Computed values

RbFeMo2O8 (P-3m1, #164) was studied in r²SCAN+U, where its Weiss constant θ equals -2.7 K.
Rb2MnO3 (Cmcm, #63) was studied in r²SCAN+U, where its Weiss constant θ equals -57 K.
Within r²SCAN+U, MgCoTeO6 (P-31c, #163) is found to have a Weiss constant θ of -22 K.
Within r²SCAN+U, CaMg2VF8 (Cmmm) is found to have a Weiss constant θ of -0.45 K.